DFT results

SrZnSbH (R-3m, No. 166) by r2SCAN meta-GGA => unit cell volume (hexagonal axes, 24 atoms) 566.9 Å³, volume per atom 23.62 Å³
CuTl3As2Se2 (P-4m2) by HSE06 hybrid DFT => unit cell volume (8 atoms) 225.0 Å³
Bi3SbSe6 (R-3m, No. 166) by r²SCAN+rVV10 => unit cell volume (hexagonal axes) 1717 Å³, number of formula units Z 6, volume per atom 28.61 Å³
CsRb3CaCr3Br6Cl6 (P4mm, No. 99) by r²SCAN+rVV10 => unit cell volume (20 atoms) 561.6 Å³, volume per atom 28.08 Å³
Al3PAs2 (Imm2) by GFN1-xTB (tight binding) => conventional cell volume (12 atoms) 258.1 Å³
Pd7Au2O10 (I4_1, No. 80) by r2SCAN meta-GGA => volume of the conventional unit cell 993.3 Å³, number of atoms in the cell 76
HgAl2Se2 (R-3m, No. 166) by vdW-DF3-opt2 => unit-cell volume (hexagonal axes, 15 atoms) 408.0 Å³
ε-dititanium nitride by r2SCAN meta-GGA => unit cell volume (6 atoms) 73.98 Å³